Calculated properties

formula	space group	method	volume of the unit cell [Å³]	number of atoms in the cell
HfSnSe$_{3}$Te	P3m1	vdW-DF3-opt1	158.5	6